First-principles data

* YNbN2 (space group P63/mmc, hexagonal): r2SCAN, quasi-harmonic to first order, at constant pressure, with the electrons' part, if any r2SCAN isobaric heat capacity at 300 K 76.0 J/(mol K)
* Mn3Co8Si5 (space group Pm-3m, cubic): r2SCAN, quasi-harmonic to first order, at constant pressure, with the electrons' part, if any r2SCAN isobaric heat capacity at 300 K 355 J/(mol K)
* Hf2Co2SnSb (space group P-4m2, tetragonal): r2SCAN, quasi-harmonic to first order, at constant pressure, with the electrons' part, if any r2SCAN isobaric heat capacity at 300 K 147.6 J/(mol K)
* Hf2TiTaAl3 (space group P6mm): r2SCAN, quasi-harmonic to first order, at constant pressure, with the electrons' part, if any r2SCAN isobaric heat capacity at 300 K 161.7 J/(mol K)
* CoNi (space group R-3m, rhombohedral): r2SCAN, quasi-harmonic to first order, at constant pressure, with the electrons' part, if any r2SCAN isobaric heat capacity at 300 K 48.6 J/(mol K)
* Ti2MoCu (space group Fm-3m): r2SCAN, quasi-harmonic to first order, at constant pressure, with the electrons' part, if any r2SCAN isobaric heat capacity at 300 K 96.0 J/(mol K)
* Zr4InC2 (space group Cmcm, orthorhombic): r2SCAN, quasi-harmonic to first order, at constant pressure, with the electrons' part, if any r2SCAN isobaric heat capacity at 300 K 154.0 J/(mol K)
* YCo2Si2 (space group I4/mmm, tetragonal): r2SCAN, quasi-harmonic to first order, at constant pressure, with the electrons' part, if any r2SCAN isobaric heat capacity at 300 K 111.0 J/(mol K)
* Zr4GeSi3 (space group P21/m): r2SCAN, quasi-harmonic to first order, at constant pressure, with the electrons' part, if any r2SCAN isobaric heat capacity at 300 K 181.6 J/(mol K)
* Bi2Sn4Se7 (space group C2/m, monoclinic): r2SCAN+rVV10, quasi-harmonic to first order, at constant pressure, with the electrons' part, if any r2SCAN isobaric heat capacity at 300 K 329 J/(mol K)
* Y2Al2Sn3 (space group C2/m, monoclinic): r2SCAN, quasi-harmonic to first order, at constant pressure, with the electrons' part, if any r2SCAN isobaric heat capacity at 300 K 171.5 J/(mol K)
* BaMgSi (space group P4/nmm, tetragonal): r2SCAN, quasi-harmonic to first order, at constant pressure, with the electrons' part, if any r2SCAN isobaric heat capacity at 300 K 71.7 J/(mol K)